crystal & symmetry & case & theory & maximum first-shell S–neighbour separation r$_{max}$ [Å] & mean strain normal to the load axis [%] \\
\hline
CuAg$_{3}$Zn$_{2}$Si$_{2}$S$_{8}$ & P1, #1 & uniaxial [010] strain of +2% & r2SCAN meta-GGA & 2.590 & -0.683 \\